Calculated properties

| Compound | Space group | Functional | Result |
|---|---|---|---|
| Pb3ZrHf2O9 (lead zirconium hafnium oxide) | Cm | PBE | unit cell volume (Z = 2) 444.5 Å³ |
| CaAu4P2 | R-3m | r2SCAN | volume of the unit cell (hexagonal axes) 400.6 Å³; number of formula units Z 3 |
| TaNbO5 (tantalum niobium oxide) | I4mm | PBE | cell volume V 265.9 Å³; number of atoms in the cell 14 |
| Sc2Co4MgZn intermetallic | Amm2 | HSE06 | unit cell volume 215.4 Å³; number of formula units Z 2; volume per atom 13.46 Å³ |
| titanium monosulfide | P-6m2 | PET-OMat-S (machine-learned potential) | volume of the conventional unit cell 29.83 Å³; number of atoms in the cell 2; volume per atom 14.92 Å³ |
| Al6In2Te2Se3S3 | P3m1 | PBE+D3(BJ) | volume of the unit cell 413.8 Å³; number of formula units Z 1; volume per atom 25.86 Å³ |
| Ta3W2Mo2 intermetallic | P-1 | r²SCAN+rVV10 | unit cell volume 115.2 Å³; number of formula units Z 1; volume per atom 16.45 Å³ |
| NaSbS3 | R3c | SevenNet-0+D3(BJ) (machine-learned potential) | volume of the conventional unit cell (hexagonal axes) 679.0 Å³; number of atoms in the cell 30 |